C8H8Cu2N8 (P2_1/c)
functional: r²SCAN+rVV10
shear modulus: 10.3 GPa
Young's modulus: 28.0 GPa
Poisson ratio: 0.36
density: 2.04 g/cm³
hydrostatic bulk modulus: 28.0 GPa
universal anisotropy index: 5.1

RhGeTe (Pbca)
functional: r2SCAN meta-GGA
shear modulus: 78 GPa
Young's modulus: 191 GPa

Y4Sc (I4/mmm)
functional: r2SCAN meta-GGA
shear modulus: 27.0 GPa
Young's modulus: 66.5 GPa
Poisson ratio: 0.23
density: 4.20 g/cm³
hydrostatic bulk modulus: 41.4 GPa
universal anisotropy index: 1.3

BaCuIn2 (Cmcm)
functional: r2SCAN meta-GGA
shear modulus: 22.9 GPa
Young's modulus: 58.3 GPa
Poisson ratio: 0.27
density: 6.56 g/cm³
hydrostatic bulk modulus: 42.5 GPa
universal anisotropy index: 0.51

Fe5Co4Al (P4/mmm)
functional: r2SCAN meta-GGA
shear modulus: 98 GPa
Young's modulus: 250 GPa

NaAlP2S6 (P-31c)
functional: r2SCAN meta-GGA
shear modulus: 14 GPa
Young's modulus: 34 GPa

ScOs2As (Fm-3m)
functional: r²SCAN+rVV10
shear modulus: 71 GPa
Young's modulus: 193 GPa

Zr6N (P-31m)
functional: r2SCAN meta-GGA
shear modulus: 56.7 GPa
Young's modulus: 146 GPa
Poisson ratio: 0.28
density: 6.43 g/cm³
hydrostatic bulk modulus: 112 GPa
universal anisotropy index: 0.05